Task: estimate the DFT-HSE06 result for the (100) surface plane of MgAg2GeO4 [I-4, No. 82] (O termination above O and Ag2MgGe, from the bulk band edges).
Answer: VBM depth below vacuum 7.5 eV